First-principles data

r²SCAN gives Ga2Nb6Ni in P-62m, #189 a reflectance (450 nm) of 53 %, a reflectance (550 nm) of 56 %, a reflectance (633 nm) of 58 % and a reflectance (650 nm) of 57 %.
rSCAN gives MgZnTe2O8 in P2 a volume of 11.0 Å³/atom.
MACE-MPA-0 (machine-learned potential) predicts that Cu6PtZn in P4/mmm, #123 has a volume of 12.8 Å³/atom.
r²SCAN predicts that a PdBi2 contact to 6H-SiC(0001) has an interface energy of 1.41 J/m².
r²SCAN+rVV10 with HSE06 band edges gives R-3m CuCrO2(01-12) on F-43m ZnSe(110) a valence offset (film less substrate) of -0.0771 eV and a conduction offset (film less substrate) of 0.842 eV.
In the lab, unstrained InSb (sphalerite, F-43m) shows a band gap of 0.17 eV (300 K, direct). B3PW91 predicts that wurtzite indium antimonide (ε_biax = -1.5% in the (0001) plane) (remark: doubtful: the run may have ended in a false, metastable or unconverged electronic or spin state) has a calculated band gap of 0.00 eV.
r²SCAN+rVV10 predicts that CuS4SrTa in P2_1/m, #11 has an elastic constant (C46) of -0.7 GPa.
r²SCAN predicts that AgCsF4Rb2 in Cmcm, #63 has a quadrupole coupling size (Rb) of 5.87 MHz, a highest NQR line (Rb) of 3.03 MHz, a field gradient Vzz (Ag) of 1.80 ×10²¹ V/m² and a field gradient's asymmetry (Ag) of 0.96.
r²SCAN+U gives the (111) surface of BaCaCrF7 in P2/c (ending in 4 F over 3 F) a moment within spheres of topmost atoms (Cr) of 2.33 μB.
r²SCAN predicts that Ge2Rh5Y2Zn in P4/mbm, #127 has a field gradient Vzz (Y) of -5.62 ×10²¹ V/m², a field gradient's asymmetry (Y) of 0.56, a field gradient Vzz (Zn) of 0.23 ×10²¹ V/m², a field gradient's asymmetry (Zn) of 0.00, a quadrupole coupling size (Zn) of 0.692 MHz and a highest NQR line (Zn) of 0.208 MHz.
r²SCAN predicts that Fe8Nb3Sn in P3m1, #156 has a log moment slope with log volume of 1.18 and a hydrostatic bulk modulus of 159 GPa.
r²SCAN+D4 predicts that B2OS2 in P-3m1 has a volume of 13.0 Å³/atom.
r²SCAN+SOC gives electron carriers in OSrTeZn in P6_3mc, #186 a Seebeck coefficient at 900 K (doping 1e+18 per cm³) of -514 μV/K, a Seebeck coefficient at 900 K (doping 1e+19 per cm³) of -327 μV/K, a Seebeck coefficient at 900 K (doping 1e+20 per cm³) of -207 μV/K and a Seebeck coefficient at 900 K (doping 1e+21 per cm³) of -129 μV/K.
PBEsol+D3(BJ) predicts that C6HBr2N3O6 in C2, #5 (under 1.5 GPa pressure) (remark: doubtful) has a hole mass (harmonic mean over directions) of 2.615 m_e.
HSE gives AlAsGa2Te3 in Cm, #8 a calculated least direct gap of 0.77 eV, a density of 5.12 g/cm³ and an energy above competing phases of 33 meV/atom.
r²SCAN+U shifted to the HSE06 gap predicts that Bi3FeO6 in Cmc21 has a refractive index at long wavelengths of 2.36, an electronic permittivity of 5.55, a refractive index at 589 nm of 2.47, a birefringence at long wavelengths of 0.075, a birefringence at 589 nm of 0.088 and a Abbe number of 16.
r²SCAN predicts that F12Rb2SrZn3 in R-3m, #166 has a nearest neighbours (Zn–F) of 1.88 Å, a nearest neighbours (Sr–F) of 2.52 Å and a nearest neighbours (Rb–F) of 2.74 Å.
r²SCAN predicts that BaC2O6Sr in C2/c, #15 (T/K = 300) has a frequency below which heat is carried in 100 nm grains (50%) of 47 cm-1 and a frequency below which heat is carried in 100 nm grains (90%) of 127 cm-1.
PBEsol+SOC predicts that LaGdGa2Al6 in Amm2 has a net moment of 0.69 μB/atom.
r²SCAN+rVV10 with HSE06 band edges predicts that Se-site N in S5SeSr6 in C2/m, #12 (at the allowed chemical potentials that minimize its formation energy) has a formation energy with Fermi level at valence band top (charge +1) of 0.79 eV, a formation energy with Fermi level at valence band top (charge 0) of 1.43 eV and a formation energy with Fermi level at valence band top (charge -1) of 3.13 eV.
HSE gives AgLi3Se8Y4 in P-3m1, #164 a calculated band gap of 1.94 eV.
r²SCAN with HSE06 band edges predicts that an Y monovacancy in weberite-type O7TaY3 in C222_1, #20 (Wyckoff site 4a, x = -0.03, y = 0, z = 0) has a unpaired electrons (charge +2) of 1, a unpaired electrons (charge 0) of 1, a unpaired electrons (charge -1) of 0.00, a unpaired electrons (charge -2) of 1 and a unpaired electrons (charge -3) of 0.00.
HSE06+D3(BJ) predicts that a 2D sheet of MoS4V in Cm, #8 (1L) has a calculated band gap of 0.00 eV.
r²SCAN+SOC gives AlFe2Rh5 in Pbam, #55 a spin magnetisation of 1.04 T.
HSE gives Te-site Cl next to a Cd monovacancy in zinc blende cadmium telluride in F-43m, #216 (remark: shallow levels aren't counted) a highest stable charge of 1 e and a lowest stable charge of -1 e.
r²SCAN+rVV10 predicts that SiSe (silicon monoselenide) in F222, #22 has a net moment of 0.00 μB/atom.
r²SCAN gives AuNScY2 in P4/mmm, #123 a shear modulus of 68.1 GPa, a Young's modulus of 169 GPa, a Poisson ratio of 0.24, a density of 7.25 g/cm³, a hydrostatic bulk modulus of 106 GPa and a universal anisotropy index of 0.11.
r²SCAN predicts that lutetium aluminum garnet (LuAG) has an electron density of states mass of 1.0 m_e, an effective density of conduction states at 300 K of 2.5e+19 per cm³, a distance to the next conduction band of 0.27 eV, a hole mass of 5.1 m_e, a hole density of states mass of 7.4 m_e and an effective density of valence states at 300 K of 5e+20 per cm³.
r²SCAN gives AgZn3 in Cmcm an elastic constant (C44) of 48.7 GPa, an elastic constant (C55) of 52.3 GPa and an elastic constant (C66) of 32.9 GPa.
In experiments on KClO3 (P21/m), the density is 2.35 g/cm³ (specific gravity relative to water). r²SCAN predicts that KClO3 in I-43m has a density of 2.40 g/cm³, an energy above competing phases of 73 meV/atom and a cohesive energy of 2.97 eV/atom.
r²SCAN+rVV10 predicts that AcK3Sb2Se6 in C2/m, #12 has an energy above hull of 25 meV/atom, a cohesive energy of 3.58 eV/atom, a density of 4.80 g/cm³ and a formation energy with spin-orbit coupling of -1.210 eV/atom.
r²SCAN+rVV10 gives Cs2S3Sn in C2/m, #12 (T/K = 300) a lattice thermal conductivity of 0.50 W/(m K), an isotopically pure lattice thermal conductivity of 0.51 W/(m K), a lattice thermal conductivity in 100 nm grains of 0.46 W/(m K), a lattice thermal diffusivity of 0.46 mm²/s, an isochoric heat capacity of 1.09 MJ/(m³ K) and a heat capacity weighted anharmonic linewidth percent of frequency of 7.1.